Simulation summary

When CdGe2Br6 [C2/m] is calculated with DFT (LDA), the cell volume V (18 atoms) is 489.6 Å³ and the volume per atom is 27.20 Å³.
We ran BLYP on SrHfZn6Ge3 [P-6] and found that its conventional cell volume (Z = 1) is 209.0 Å³.
When metacinnabar (mercury sulfide) is calculated with PBEsol+D3, the cell volume (Z = 4) is 198.0 Å³.
When InSbS [P21/m] is calculated with DFT (PBEsol), the cell volume is 159.2 Å³ and the number of atoms in the cell is 6.
We ran HISS on Bi4AsPSe3S [Cm] and found that its cell volume V (Z = 2) is 542.8 Å³ and its volume per atom is 27.14 Å³.
When Ti5Mo [P6/mmm] is calculated with DFT (r2SCAN), the volume of the unit cell is 99.55 Å³ and the number of formula units Z is 1.
We ran hybrid DFT (HSE06) on ZnTlAlSe3Te [P1] and found that its volume of the unit cell (Z = 1) is 196.2 Å³.
When Ga5Ge2Bi [P21/c] is calculated with DFT (r2SCAN), the unit cell volume (64 atoms) is 1516 Å³ and the volume per atom is 23.68 Å³.